{"compound": "Ag3TaS3Se", "space_group": "R3m", "method": "r2SCAN+SOC", "unit cell volume (hexagonal axes) [Å³]": 684.9, "number of atoms in the cell": 24}
{"compound": "ZrSn₂S₄Se₂", "space_group": "P3m1", "method": "optB88-vdW", "unit cell volume (9 atoms) [Å³]": 220.6}
{"compound": "In₂PSb", "space_group": "P-4m2", "method": "r2SCAN+SOC", "unit cell volume [Å³]": 97.26, "number of formula units Z": 1, "volume per atom [Å³]": 24.31}
{"compound": "K3LiCr2O8", "space_group": "P-3m1", "method": "SevenNet-0 (machine-learned potential)", "unit cell volume [Å³]": 219.5, "number of atoms in the cell": 14}
{"compound": "Sc4C2Cl5", "space_group": "C2/m", "method": "r2SCAN+rVV10", "unit cell volume [Å³]": 416.7, "number of formula units Z": 2}
{"compound": "MgCuAs", "space_group": "P6₃mc", "method": "r²SCAN", "unit cell volume (Z = 2) [Å³]": 97.98, "volume per atom [Å³]": 16.33}
{"compound": "HfSTe", "space_group": "F-43m", "method": "PBEsol0", "unit cell volume (48 atoms) [Å³]": 1311}
{"compound": "MnZr₈Si₇O₃₂", "space_group": "C2", "method": "PBE0", "unit cell volume [Å³]": 945.6, "number of atoms in the cell": 96, "volume per atom [Å³]": 9.850}
{"compound": "HfSnS₂Se₂", "space_group": "Pm", "method": "LDA", "unit cell volume [Å³]": 138.4, "number of formula units Z": 1}
{"compound": "CaHf₁₅Ge₁₆", "space_group": "Cm", "method": "r²SCAN", "unit cell volume [Å³]": 1178, "number of formula units Z": 2, "volume per atom [Å³]": 18.41}
{"compound": "BaPtWO₆", "space_group": "P312", "method": "r²SCAN", "unit cell volume (Z = 1) [Å³]": 138.4}
{"compound": "FeB-type LaSi", "space_group": "Pnma", "method": "rVV10", "unit cell volume (Z = 4) [Å³]": 209.0}
{"compound": "Cr₃WCu₄Al₄", "space_group": "I4mm", "method": "PBEsol", "unit cell volume (Z = 2) [Å³]": 303.9}
{"compound": "TaPbSe₂", "space_group": "P6₃/mmc", "method": "HSE06", "unit cell volume [Å³]": 194.0, "number of atoms in the cell": 8, "volume per atom [Å³]": 24.25}
{"compound": "La3AlO6", "space_group": "Pm", "method": "SevenNet-l3i5 (machine-learned potential)", "unit cell volume [Å³]": 148.7, "number of atoms in the cell": 10}
{"compound": "CoAuZn3", "space_group": "P3m1", "method": "MACE-MPA-0 (machine-learned potential)", "unit cell volume (Z = 1) [Å³]": 79.00}